First-principles data

[PBEsol+D3] Mg3Cd3S4Se2 (P3m1), +3% biaxial strain in the (0001) plane: mean electron effective mass = 0.17 electron masses
[r²SCAN] Li2MnUSe4 (P2/m, monoclinic): mean electron effective mass = 4.40 electron masses
[r2SCAN+rVV10] PbAc2S4 (I-42d, tetragonal): mean electron effective mass = 0.45 electron masses
[r2SCAN+rVV10] C17H19ClN2O (P-1, triclinic): mean electron effective mass = 11.00 electron masses